SmCdGa in P-62m; hybrid DFT (HSE06); undoped conductivity over relaxation time (300 K): 59 ×10¹⁸ per Ω m s; undoped conductivity over relaxation time (600 K): 59 ×10¹⁸ per Ω m s; undoped conductivity over relaxation time (900 K): 61 ×10¹⁸ per Ω m s
HfMo2O8 in P-3m1, no. 164; r2SCAN+rVV10, without spin-orbit coupling, over all directions; electron effective mass: 1.07 electron masses
SrPtO3 in Cmcm, no. 63, hole-type charge carriers; r2SCAN+SOC (remark: The undoped crystal's own electrons and holes change the coefficient by 10 μV/K or more up to 10¹⁸ per cm³ at 900 K, and the second set's often at heavier doping and lower temperature too. Those values hang on the gap, and on giving electrons and holes the same relaxation time. r2SCAN usually makes a gap too narrow. HSE06 gives these bands a gap of 2.86 eV); highest power factor over relaxation time (300 K): 30 ×10¹⁰ W/(m K² s); highest power factor over relaxation time (600 K): 44 ×10¹⁰ W/(m K² s); highest power factor over relaxation time (900 K): 49 ×10¹⁰ W/(m K² s)
Mn4RhS8 in C2/m, no. 12; DFT (r2SCAN); shear modulus: 39.4 GPa; Young's modulus: 96.7 GPa; Poisson ratio: 0.23; density: 4.22 g/cm³; hydrostatic bulk modulus: 56.6 GPa; universal anisotropy index: 0.41
cubic potassium sulfide (111)/hexagonal beryllium oxide (10-10) interface; r2SCAN+rVV10; work of separation: 0.54 J/m²; shortest distance across: 2.68 Å; interface dipole: -1.86 eV
Ru4PdAl5 in P4/mmm, no. 123; DFT (r2SCAN); electrons per atom (filled shells, Ru 4d): 7.6; band centre from the Fermi level (filled shells, Ru 4d): -2.15 eV; electrons per atom (filled shells, Pd 4d): 9.3; band centre from the Fermi level (filled shells, Pd 4d): -3.91 eV; electrons per atom (filled shells, Al 3p): 2.0; band centre from the Fermi level (filled shells, Al 3p): -3.84 eV
CdHgS2 in P3m1, no. 156, biaxially strained by +1.2% in the (0001) plane; Stillinger-Weber (force field); energy relative to the unstrained cell: 2.775 meV/atom; mean in-plane stress, positive in tension: 1.465 GPa
Pm-3m Ba3SnO(110) on Fd-3m MgSc2S4(110); r2SCAN+rVV10 (remark: this method failed a lab check: work of separation); work of separation: 1.18 J/m²
Ca3WO5Cl2 in Pnma; DFT (r2SCAN); field gradient Vzz (W): 28.2 ×10²¹ V/m²; field gradient's asymmetry (W): 0.00
La9ScSn2 in P4/mmm, no. 123, neutral tin monovacancy, 24 atoms/cell; hybrid DFT (HSE06); density of states within about 0.4 eV of the Fermi level: 1.163 states/eV per atom
Zr3Pd4Bi2Sb2 in I-42m, holes; r2SCAN+SOC (remark: The undoped crystal's own electrons and holes change the coefficient by 10 μV/K or more up to 10¹⁸ per cm³ at 600 K and up to 10¹⁹ at 900 K, and the second set's often at heavier doping and lower temperature too. Those values, of which some even have their sign reversed, hang on the gap, and on giving electrons and holes the same relaxation time. HSE06 gives these bands a gap of 0.78 eV); Seebeck coefficient at 900 K (doping 1e+18 per cm³): -28 μV/K; Seebeck coefficient at 900 K (doping 1e+19 per cm³): 344 μV/K; Seebeck coefficient at 900 K (doping 1e+20 per cm³): 345 μV/K; Seebeck coefficient at 900 K (doping 1e+21 per cm³): 160 μV/K
LiSrRhH6 in F-43m; r2SCAN+SOC; valence split off energy: 0.19 eV; valence spin splitting: 37 meV; conduction spin splitting: 0.00 meV
ruthenium aluminide (110)–Zr-terminated aluminium diboride-structured zirconium diboride (0001) interface; r2SCAN+rVV10; work of separation: 4.66 J/m²; work of adhesion (at most twice the metal's surface energy): 4.66 J/m²; contact angle: 44 degrees; spacing: 2.47 Å
La2FeIr4Ga3 in P-4m2, no. 115; PET-OMat-S (machine-learned potential) (remark: not the ground state); formation energy: -0.60 eV per atom
Ba4Ga3Si in Pmm2, no. 25; DFT (r2SCAN); magnetic moment: 0.00 μB per atom
TlSc(CO3)2 in C2/c; DFT (r2SCAN); formation energy: -2.03 eV per atom